Hf5Si3B (space group P6_3/mcm) / DFT-r2SCAN / conventional cell volume: 300.6 Å³ / number of formula units Z: 2 / volume per atom: 16.70 Å³
stannite CZGeS / PET-MAD-S 1.6 (machine-learned potential) / unit-cell volume: 296.9 Å³ / number of atoms in the cell: 16
La3PtCu (space group C2/m) / DFT-PBEsol / cell volume V: 533.8 Å³ / number of formula units Z: 4
ScAu2Sb (space group I4/mmm) / r2SCAN+SOC / unit-cell volume (8 atoms): 158.2 Å³
La4Ga2Sn5 (space group P2/m) / DFT-r2SCAN / unit cell volume (Z = 1): 314.2 Å³
Ag3MnSe4 (space group I-42m) / r2SCAN+rVV10 / volume of the conventional unit cell: 394.9 Å³ / number of atoms in the cell: 16
Y3SbO6 (space group R-3) / DFT-PBEsol / cell volume (hexagonal axes, Z = 6): 896.1 Å³ / volume per atom: 14.93 Å³
GeSb2SeTe3 (space group Imm2) / DFT (LDA) / unit cell volume: 417.2 Å³ / number of atoms in the cell: 14 / volume per atom: 29.80 Å³